DFT results

| formula | space group | theory | remark | lowest plasmon excitation energy (polarization-averaged or polarized along the best-conducting direction) [eV] |
|---|---|---|---|---|
| Ti4GeN3 | P63/mmc | r2SCAN, for the best-conducting or the mean polarisation | above a zero of ε1 at 3.37 eV that is too damped to count | 16.14 |
| orthorhombic LaAg4Si2 (lanthanum silver silicide) | Cmmm | r2SCAN, for the best-conducting or the mean polarisation | - | 11.77 |